Crystal; Symmetry; Functional; Result
Ba2YBiO6; #148; r2SCANh; "cell volume V (hexagonal axes) 471.6 Å³; number of formula units Z 3"
ScHfN2; #166; r²SCAN; "cell volume V (hexagonal axes) 137.6 Å³; number of formula units Z 3; volume per atom 11.47 Å³"
Ti4IrRh3Sb4; P-43m; r²SCAN; "cell volume V 228.8 Å³; number of atoms in the cell 12"
K3SbTe3; #198; r2SCAN+rVV10; cell volume V (28 atoms) 1097 Å³
Rh2VSn; #139; r²SCAN; "cell volume V 121.8 Å³; number of formula units Z 2"
cuprite (dicopper oxide); -; r²SCAN; "cell volume V 76.54 Å³; number of atoms in the cell 6; volume per atom 12.76 Å³"
Sr4InAu3N4; #107; SevenNet-0 (machine-learned potential); cell volume V (Z = 2) 472.5 Å³
Sn6CuAg5; #148; r2SCAN+SOC; "cell volume V (hexagonal axes) 806.7 Å³; number of formula units Z 3; volume per atom 22.41 Å³"
La2Pd4Zn3Ga; #115; r²SCAN; cell volume V (10 atoms) 193.6 Å³
RbInPo; #63; LDA; "cell volume V 467.0 Å³; number of atoms in the cell 12"
Ga3In2; R-3m; HSE06; "cell volume V (hexagonal axes) 343.3 Å³; number of formula units Z 3; volume per atom 22.89 Å³"
Y2Co; C2/m; r²SCAN; cell volume V (Z = 4) 300.0 Å³
Fe4Co5Ni; #123; EAM (force field); "cell volume V (Z = 1) 113.2 Å³; volume per atom 11.32 Å³"
molybdenum; -; MS2; cell volume V (2 atoms) 30.96 Å³
Li3Co5O10; #12; r2SCAN+U; cell volume V (36 atoms) 322.2 Å³
elemental silver; -; RPBE; "cell volume V 74.47 Å³; number of atoms in the cell 4"
Al7Ge13Si4Te8; P3m1; optB86b-vdW; cell volume V (32 atoms) 851.2 Å³
ordered Cd0.5Zn0.5Te; #8; Stillinger-Weber (force field); "cell volume V (16 atoms) 496.9 Å³; volume per atom 31.05 Å³"
tin(II) selenide; #194; r2SCAN+rVV10; cell volume V (Z = 2) 108.7 Å³
Cd2WMoN4; P-6m2; SCAN+rVV10; cell volume V (8 atoms) 90.20 Å³
Pb3Hg2SSe4; R3m; r2SCAN+SOC; "cell volume V (hexagonal axes) 1024 Å³; number of formula units Z 3"
Ta3CuZn2; #123; PBEsol; cell volume V (6 atoms) 90.88 Å³
zinc orthotitanate; #91; r²SCAN; cell volume V (28 atoms) 301.6 Å³
aluminium arsenate; #82; LDA; cell volume V (Z = 2) 174.4 Å³
LiBa2PtO6; I4/mmm; r²SCAN; cell volume V (20 atoms) 264.8 Å³
AgAsOF4; #82; r2SCAN+rVV10; "cell volume V 184.4 Å³; number of atoms in the cell 14"
KMgP; #129; r²SCAN; cell volume V (6 atoms) 149.0 Å³
cesium tetrachlorocuprate(II); #62; SCAN; cell volume V (28 atoms) 911.7 Å³
K4CdAs2; R-3m; PET-MAD-S 1.6 (machine-learned potential); cell volume V (hexagonal axes, 21 atoms) 806.4 Å³
Cs3SbTe3; #160; HSE06; cell volume V (hexagonal axes, 21 atoms) 1036 Å³
yttrium tantalate; #119; revPBE; cell volume V (12 atoms) 182.6 Å³
Al7InAs8; #164; r²SCAN; "cell volume V 300.3 Å³; number of formula units Z 1"